Calculated properties

Within r2SCAN, Al2(HPO3)3 (P63/m) (at 600 K) is found to have a cutoff frequency for 50% of the phonon heat transport of 68 1/cm and a cutoff frequency for 90% of the phonon heat transport of 208 1/cm.

Within r2SCAN+U, MnAs2O4 (P42/mbc) (at 600 K) is found to have a cutoff frequency for 50% of the phonon heat transport of 50 1/cm and a cutoff frequency for 90% of the phonon heat transport of 338 1/cm.

Within r2SCAN+rVV10, CsDyS2 (R-3m, rhombohedral) (at 600 K) is found to have a cutoff frequency for 50% of the phonon heat transport of 48 1/cm and a cutoff frequency for 90% of the phonon heat transport of 109 1/cm.

Within r2SCAN+U, Ba2BiFeO6 (Fm-3m, cubic) (at 300 K) is found to have a cutoff frequency for 50% of the phonon heat transport of 76 1/cm and a cutoff frequency for 90% of the phonon heat transport of 268 1/cm.